First-principles data

We ran HSE06 hybrid DFT on a P_S center in 2H-tin disulfide (P-3m1) (remark: further charges may be stable) and found that its (+3/-1) charge transition level above the VBM is 1.33 eV and its (+3/-1) charge transition level below the CBM is 0.98 eV.
When O13Re2S2 (Pbcm) is calculated with r2SCAN+rVV10, the zz component of the Re electric-field-gradient tensor in its principal axis system is 18.0 ×10²¹ V/m², the Re-site field-gradient asymmetry parameter is 0.59, the abs(CQ) for Re is 843 MHz and the highest NQR transition frequency for Re is 239 MHz.
We ran r2SCAN+U and HSE06 on CaF5V (C2/c) and found that its static k value is 6.
We ran r2SCAN meta-GGA on NiPtZn (Cm) and found that its volume magnetization μ0M is 0.19 T and its spin polarization at the Fermi level is -42 %.
When a W_Ti center (site 1 of 5) in N4Ta3Ti5 (P4mm) (1 in 20) is calculated with WC, the DOS within ~0.4 eV of EF is 0.700 states/eV per atom.
We ran r2SCAN+U+rVV10 on Br5CdFeRb (C2/c) and found that its theoretical band gap is 2.7 eV.
When alumina (Pm) is calculated with r2SCAN meta-GGA, the Al 3p PDOS per atom integrated over occupied states is 0.7, the barycentre of the filled part of the Al 3p band referenced to the valence band edge Ev is -3.59 eV, the O 2p PDOS per atom integrated over occupied states is 5.2 and the barycentre of the filled part of the O 2p band referenced to the valence band edge Ev is -2.60 eV.
When Ag2In3La3Pd (P-62m) is calculated with r2SCAN meta-GGA, the λ at the reflectance dip is 400 nm and the reflectivity at the dip is 42 %.
We ran DFT-LDA on CuInGa4O8 (F-43m) (remark: doubtful: it includes the strain energy of another functional's geometry) and found that its formation energy is -1.9 eV per atom.
We ran r2SCAN meta-GGA on the CaRh5Sc4(0 0 1) surface (P4/mmm) (terminated by a half-occupied layer of Ca, with Rh beneath) and found that its work function φ is 2.3 eV.
When Ba4IrO8Ti (Cmmm) is calculated with r2SCAN meta-GGA, the dNN(Ti–O) is 1.98 angstrom, the dNN(Ir–O) is 2.02 angstrom and the dNN(Ba–O) is 2.71 angstrom.
When AlNi2Y2 (Cmmm) is calculated with r2SCAN meta-GGA, the density of states at the Fermi level is 0.53 per eV per atom.